[HSE06 hybrid DFT] hexagonal KSbZn (P6_3/mmc): calculated band gap = 1.25 eV
[r2SCAN meta-GGA] monoclinic As2Cu2O4Te2Y (C2/m) (remark: metallic, and in good metals electrons carry most of the heat): bulk modulus divided by modulus of rigidity = 1.61, longitudinal speed of sound = 3.82 km s⁻¹, speed of sound (transverse waves) = 2.22 km s⁻¹, average elastic wave velocity v_m = 2.47 km s⁻¹, T_D = 281 K, glass limit of κ_lat = 0.67 W/(m·K)
[r²SCAN+U] monoclinic F5Fe3O (C2/m): vib. free energy (50 K) = 53 meV/atom, vib. free energy (100 K) = 51 meV/atom, vib. free energy (200 K) = 40 meV/atom, vib. free energy (298 K) = 21 meV/atom, vib. free energy (600 K) = -77 meV/atom, vib. free energy (1000 K) = -265 meV/atom
[HSE06 hybrid DFT] cubic As4GeNa8 (Fd-3m), H interstitial defect: (+1/0) donor level above the valence band = 0.68 eV, (+1/0) donor level below the conduction band = 0.02 eV